Simulation summary

With r2SCAN+DMFT at 600 K with a fixed double counting, we obtain for Fe17Tm2C3 (R-3m) a change in resistivity ρ on lowering the assumed scattering rate from Γ to Γ/10 of 6 %, a S²σ (paramagnetic, DMFT, T = 600 K) of 0.0 μW/(cm K²) and an electronic thermal conductivity κe in the paramagnetic state at 600 K from DMFT of 13.3 W/(m·K).

With r2SCAN+DMFT at 600 K with a fixed double counting, we obtain for Fe13Si2 (P-1) a change in resistivity ρ on lowering the assumed scattering rate from Γ to Γ/10 of 5 %, a S²σ (paramagnetic, DMFT, T = 600 K) of 0.3 μW/(cm K²) and an electron thermal conductivity at 600 K from dynamical mean-field theory of 13.3 W/(m·K).

With r2SCAN+DMFT at 600 K with a fixed double counting, we obtain for Ga5Mn2 (P4/mbm) a change in resistivity ρ on lowering the assumed scattering rate from Γ to Γ/10 of 2 %, a S²σ (paramagnetic, DMFT, T = 600 K) of 0.1 μW/(cm K²) and an electron thermal conductivity at 600 K from dynamical mean-field theory of 9 W/(m·K).

Calculations on Ni3MnGe2 (P63/mmc) with r2SCAN+DMFT at 600 K with a fixed double counting yield a change in resistivity ρ on lowering the assumed scattering rate from Γ to Γ/10 of 9 %, a S²σ (paramagnetic, DMFT, T = 600 K) of 2.4 μW/(cm K²) and an electronic thermal conductivity κe in the paramagnetic state at 600 K from DMFT of 13.2 W/(m·K).